| formula | symmetry | system | functional | remark | result |
|---|---|---|---|---|---|
| Y2ScIn3Se6 | C2/m, No. 12 | conduction-band electrons | r2SCAN + SOC | The undoped crystal's own electrons and holes change the coefficient by 10 μV/K or more up to 10¹⁸ per cm³ at 600 K and up to 10¹⁹ at 900 K, and the second set's often at heavier doping and lower temperature too. Those values, of which some even have their sign reversed, hang on the gap, and on giving electrons and holes the same relaxation time. r2SCAN usually makes a gap too narrow. HSE06 gives these bands a gap of 0.95 eV | Seebeck coefficient at 600 K (doping 1e+18 per cm³) -624 μV/K; Seebeck coefficient at 600 K (doping 1e+19 per cm³) -526 μV/K; Seebeck coefficient at 600 K (doping 1e+20 per cm³) -329 μV/K; Seebeck coefficient at 600 K (doping 1e+21 per cm³) -138 μV/K |
| NaIn2Ga | Pnma, No. 62 | (012) face | r2SCAN+rVV10 | - | surface energy 0.63 J/m2 |
| Li4Tb3SbS8 | R-3m, No. 166 | - | HSE06 hybrid DFT | 4f levels left out | calculated band gap 2.25 eV |
| C40 CrSi2 | - | - | r2SCAN meta-GGA | - | nearest neighbours (Cr–Si) 2.45 Å; nearest neighbours (Si–Si) 2.45 Å |
| NiV2Te2O10 | P-1 | - | r2SCAN+U | - | field gradient Vzz (Ni) -3.08 ×10²¹ V/m²; field gradient's asymmetry (Ni) 0.16; quadrupole coupling size (Ni) 12.1 MHz; highest NQR line (Ni) 6.06 MHz; field gradient Vzz (V) -4.89 ×10²¹ V/m²; field gradient's asymmetry (V) 0.70 |
| Cs2SbF5 | Cmcm | - | r2SCAN meta-GGA | - | mean Bader charge (Cs) 0.93 e; mean Bader charge (Sb) 2.17 e; mean Bader charge (F) -0.80 e |
| Sc2AsTe | R-3m, No. 166 | - | r2SCAN meta-GGA | - | mean Bader charge (Sc) 1.61 e; mean Bader charge (As) -1.89 e; mean Bader charge (Te) -1.33 e |
| FeSbS | P21/c | - | r2SCAN meta-GGA | - | nearest neighbours (Fe–S) 2.19 Å; nearest neighbours (Fe–Sb) 2.54 Å |
| Ti3Ni4Bi4 | I-42m, No. 121 | - | HSE06 hybrid DFT | - | calculated band gap 0.66 eV |
| ZrSn | Cmcm, No. 63 | - | DFT (PBEsol) | - | lattice constant a 3.986 Å; lattice constant b 10.70 Å; lattice constant c 4.201 Å; density 7.784 g/cm³; mean distance to the nearest neighbour 2.861 Å; mean distance from Sn to its 9 nearest neighbours 2.982 Å |
| Li10AuN3 | P-6m2, No. 187 | - | HSE06 hybrid DFT | - | calculated least direct gap 0.95 eV; calculated band gap with spin-orbit coupling 0.73 eV; calculated least direct gap with spin-orbit coupling 0.86 eV |
| K2ScCrSe4 | P2/m, No. 10 | - | r2SCAN+rVV10 shifted to the HSE06 gap | - | refractive index at long wavelengths 2.56; electronic permittivity 6.54; refractive index at 589 nm 3.01; birefringence at long wavelengths 0.258; birefringence at 589 nm 0.567; onset of direct absorption at 1 per μm 2.10 eV |